{"formula": "Th3P4-type La3Se4", "xc": "r2SCAN+rVV10", "volume of the conventional unit cell (28 atoms) [Å³]": 743.1, "volume per atom [Å³]": 26.54}
{"formula": "AlIn2NSb2", "sg": "P3m1", "xc": "rSCAN", "volume of the conventional unit cell (6 atoms) [Å³]": 156.1, "volume per atom [Å³]": 26.01}
{"formula": "Pb3SrTe4", "sg": "Cmmm", "xc": "r2SCAN meta-GGA", "volume of the conventional unit cell (16 atoms) [Å³]": 571.8, "volume per atom [Å³]": 35.74}
{"formula": "Sn3In2Ag2Au3", "sg": "Pm", "xc": "SevenNet-l3i5 (machine-learned potential)", "volume of the conventional unit cell (10 atoms) [Å³]": 234.6}
{"formula": "ordered Ta1.5Nb0.5W", "sg": "Cmm2", "xc": "TM", "volume of the conventional unit cell [Å³]": 205.4, "number of atoms in the cell": 12}
{"formula": "RaBe2O3", "sg": "P-62m", "xc": "r2SCAN meta-GGA", "volume of the conventional unit cell [Å³]": 86.04, "number of formula units Z": 1}
{"formula": "ordered Ga0.75Al0.25As", "sg": "Amm2", "xc": "DFT (PBEsol)", "volume of the conventional unit cell [Å³]": 363.8, "number of atoms in the cell": 16}
{"formula": "TiTe2", "sg": "P6_3/mmc", "xc": "r2SCAN+rVV10+SOC", "volume of the conventional unit cell [Å³]": 164.0, "number of atoms in the cell": 6}
{"formula": "ordered Sr0.25Ca0.75Ge", "sg": "Cm", "xc": "r2SCAN meta-GGA", "volume of the conventional unit cell [Å³]": 411.3, "number of atoms in the cell": 16, "volume per atom [Å³]": 25.71}
{"formula": "Cu3SbSe3", "sg": "Pnma", "xc": "HSE06+D3", "volume of the conventional unit cell [Å³]": 548.5, "number of atoms in the cell": 28}
{"formula": "ZnO", "sg": "P4_2/mmc", "xc": "DFT (PBEsol)", "volume of the conventional unit cell [Å³]": 47.65, "number of atoms in the cell": 4}
{"formula": "InSn", "sg": "P-6m2", "xc": "MS-PBEl", "volume of the conventional unit cell (Z = 3) [Å³]": 159.7}
{"formula": "WP2", "sg": "C2/m", "xc": "PET-MAD-S 1.6 (machine-learned potential)", "volume of the conventional unit cell [Å³]": 176.3, "number of formula units Z": 4}
{"formula": "Bi2ZnSr2", "sg": "Ibam", "xc": "DFT (PBE)", "volume of the conventional unit cell [Å³]": 686.9, "number of formula units Z": 4}
{"formula": "W3V2N5", "sg": "P-6m2", "xc": "rSCAN", "volume of the conventional unit cell [Å³]": 95.12, "number of atoms in the cell": 10, "volume per atom [Å³]": 9.512}
{"formula": "CuPdHfY", "sg": "F-43m", "xc": "r2SCAN+D3(BJ)-ATM", "volume of the conventional unit cell (16 atoms) [Å³]": 304.3, "volume per atom [Å³]": 19.02}